According to DFT (r2SCAN), AlGaLa (C2/m, monoclinic) has a distance to the convex hull of 62 meV atom⁻¹, a cohesive energy of 4.08 eV atom⁻¹, an electronic DOS g(E_F) of 0.44 per eV per atom, an unrenormalized Sommerfeld coefficient γ_0 of 3.09 mJ/(mol K²) and a mass density of 5.58 g cm⁻³. At the r2SCAN+rVV10 level, Ba2SiTe2S2 (P21/m, monoclinic) shows an isochoric heat capacity C_V at T = 50 K of 74.9 J/(mol K), an isochoric heat capacity C_V at T = 100 K of 118.3 J/(mol K), an isochoric heat capacity C_V at T = 200 K of 149.8 J/(mol K), an isochoric heat capacity C_V at T = 298 K of 161.7 J/(mol K), an isochoric heat capacity C_V at T = 600 K of 170.8 J/(mol K) and an isochoric heat capacity C_V at T = 1000 K of 172.9 J/(mol K). At the DFT (r2SCAN) level, HfScB4 (Immm, orthorhombic) shows a distance to the convex hull of 0.0 meV atom⁻¹, a cohesive energy of 6.86 eV atom⁻¹, an electronic DOS g(E_F) of 0.18 per eV per atom, an unrenormalized Sommerfeld coefficient γ_0 of 2.58 mJ/(mol K²), a mass density of 7.43 g cm⁻³ and an energy of formation including the spin-orbit interaction of -1.003 eV atom⁻¹. At the DFT (r2SCAN) level, ZnTi2Zr (P4/mmm, tetragonal) shows a distance to the convex hull of 59 meV atom⁻¹, a cohesive energy of 4.23 eV atom⁻¹, an electronic DOS g(E_F) of 0.73 per eV per atom, an unrenormalized Sommerfeld coefficient γ_0 of 6.92 mJ/(mol K²) and a mass density of 5.90 g cm⁻³. At the r2SCAN+rVV10 level, a-SnZnOx (Sn:Zn = 62:38) (remark: a learned potential made the glass) shows a S_vib(300 K) of 2.53 k_B per atom and a zero-point vibrational energy of 65.3 meV atom⁻¹. According to r2SCAN+U, VS3O9 (Cc) has an isochoric heat capacity C_V at T = 50 K of 51 J/(mol K), an isochoric heat capacity C_V at T = 100 K of 104 J/(mol K), an isochoric heat capacity C_V at T = 200 K of 172 J/(mol K), an isochoric heat capacity C_V at T = 298 K of 213 J/(mol K), an isochoric heat capacity C_V at T = 600 K of 277 J/(mol K) and an isochoric heat capacity C_V at T = 1000 K of 304 J/(mol K). According to r2SCAN+rVV10, amorphous Ge32Si26Ti22Ta20 oxide (remark: a learned potential made the glass) has a S_vib(300 K) of 2.16 k_B per atom and a zero-point vibrational energy of 83.2 meV atom⁻¹. At the PBEsol+DMFT level, CsCl-type RuSi (Pm-3m, cubic) shows a γ_el of 0.632 mJ/(mol K²). According to PBEsol+DMFT at 600 K with a fixed double counting, Ti5Si4 (P41212, tetragonal) has a DMFT magnetic-ion character of the band-edge states (lesser of the two edge values, 0 if there is no gap or a broad band defines it) of 0.00 % and an electronic heat capacity coefficient by DMFT of 17.1 mJ/(mol K²). At the r2SCAN+U level, CrYO4 (I4122, tetragonal) shows a phonon entropy at 50 K of 6.0 J/(mol K), a phonon entropy at 100 K of 27.6 J/(mol K), a phonon entropy at 200 K of 76.8 J/(mol K), a phonon entropy at 298 K of 117.6 J/(mol K), a phonon entropy at 600 K of 205.8 J/(mol K) and a phonon entropy at 1000 K of 277.8 J/(mol K). According to DFT (r2SCAN), ULiNaSe3 (C2/m, monoclinic) has a distance to the convex hull of 6 meV atom⁻¹, a cohesive energy of 4.16 eV atom⁻¹, an electronic DOS g(E_F) of 0.14 per eV per atom, an unrenormalized Sommerfeld coefficient γ_0 of 1.98 mJ/(mol K²), a mass density of 5.64 g cm⁻³ and an energy of formation including the spin-orbit interaction of -1.547 eV atom⁻¹. According to DFT (r2SCAN), Sn2Al2Sr (I4/mmm, tetragonal) has a distance to the convex hull of 119 meV atom⁻¹, a cohesive energy of 3.34 eV atom⁻¹, an electronic DOS g(E_F) of 0.21 per eV per atom, an unrenormalized Sommerfeld coefficient γ_0 of 2.50 mJ/(mol K²), a mass density of 4.68 g cm⁻³ and an energy of formation including the spin-orbit interaction of -0.244 eV atom⁻¹. According to r2SCAN+U, Nb6MnK2Cl18 (R-3, rhombohedral) has an isochoric heat capacity C_V at T = 50 K of 176 J/(mol K), an isochoric heat capacity C_V at T = 100 K of 389 J/(mol K), an isochoric heat capacity C_V at T = 200 K of 567 J/(mol K), an isochoric heat capacity C_V at T = 298 K of 621 J/(mol K), an isochoric heat capacity C_V at T = 600 K of 659 J/(mol K) and an isochoric heat capacity C_V at T = 1000 K of 670 J/(mol K). At the DFT (r2SCAN) level, tetragonal W5Si3 shows a distance to the convex hull of 20 meV atom⁻¹, a cohesive energy of 6.89 eV atom⁻¹, an electronic DOS g(E_F) of 0.46 per eV per atom, an unrenormalized Sommerfeld coefficient γ_0 of 8.64 mJ/(mol K²), a mass density of 14.58 g cm⁻³ and an energy of formation including the spin-orbit interaction of -0.134 eV atom⁻¹. In the lab, it shows a density of 14.4 g/cm³ (298 K) and a formation enthalpy of -188 kJ/mol (298 K). According to DFT (r2SCAN), Mn2ScGeC (Cmcm, orthorhombic) has a distance to the convex hull of 94 meV atom⁻¹, a cohesive energy of 4.75 eV atom⁻¹, an electronic DOS g(E_F) of 0.36 per eV per atom, an unrenormalized Sommerfeld coefficient γ_0 of 4.25 mJ/(mol K²) and a mass density of 5.77 g cm⁻³. At the DFT (r2SCAN) level, ScYGeSe (R3m, rhombohedral) shows a distance to the convex hull of 23 meV atom⁻¹, a cohesive energy of 5.15 eV atom⁻¹, an electronic DOS g(E_F) of 0.14 per eV per atom, an unrenormalized Sommerfeld coefficient γ_0 of 1.28 mJ/(mol K²) and a mass density of 5.15 g cm⁻³.